With DFT-r2SCAN, we obtain for Mn$_2$Co$_4$GaAl in P4/mmm a states at the Fermi level per eV per atom of its element (Mn 3d) of 0.46, a states at the Fermi level per eV per atom of its element (Co 3d) of 0.67, a states at the Fermi level per eV per atom of its element (Ga 4s) of 0.012, a states at the Fermi level per eV per atom of its element (Ga 4p) of 0.14 and a states at the Fermi level per eV per atom of its element (Al 3p) of 0.15.